Computed values

* Li2MoO3(TeO3) in P21/c: AM05 cell volume V 491.6 Å³, number of atoms in the cell 40, volume per atom 12.29 Å³
* tetragonal CsYSe4 in P4/nbm: r²SCAN+rVV10 cell volume V 350.2 Å³, number of formula units Z 2
* tetragonal ordered Sn0.125Ge0.125Si0.75 in P-42m: SevenNet-0 (machine-learned potential) cell volume V 176.9 Å³, number of atoms in the cell 8
* tetragonal BaPbTiSnO6 in I-4m2: DFT-PBEsol cell volume V (Z = 2) 263.9 Å³
* orthorhombic LuGeNO2 in Imma: BEEF-vdW cell volume V (20 atoms) 220.3 Å³, volume per atom 11.01 Å³
* MoBe22 in Fd-3m: DFT-r2SCAN cell volume V (184 atoms) 1544 Å³
* Cs3NaS2 in P-4m2: DFT-PBEsol cell volume V (6 atoms) 233.6 Å³, volume per atom 38.94 Å³
* tetragonal Bi4O4Se3 in P4/mmm: r²SCAN+rVV10 cell volume V (Z = 1) 213.8 Å³
* trigonal BaRuO3 in P321: DFT-r2SCAN cell volume V 439.2 Å³, number of formula units Z 6, volume per atom 14.64 Å³
* monoclinic LaZr3N5 in Cm: DFT-r2SCAN cell volume V (18 atoms) 258.3 Å³, volume per atom 14.35 Å³
* hexagonal Ba2Be4Al2O9 in P-62c: DFT-r2SCAN cell volume V 372.6 Å³, number of formula units Z 2, volume per atom 10.96 Å³
* tetragonal Ti3MoGa2 in P4/mmm: SevenNet-0 (machine-learned potential) cell volume V (6 atoms) 96.70 Å³, volume per atom 16.12 Å³
* monoclinic ordered PbSe0.5S0.25Te0.25 in Pm: mBEEF cell volume V (8 atoms) 294.8 Å³
* rhombohedral Sc2YAlO6 in R3: RPBE cell volume V (hexagonal axes) 360.0 Å³, number of atoms in the cell 30
* Sn3WTe2S2Se4 in Pm: r²SCAN+rVV10 cell volume V 314.9 Å³, number of atoms in the cell 12
* Rb2RhH7 in Fmm2: DFT-r2SCAN cell volume V 660.4 Å³, number of formula units Z 4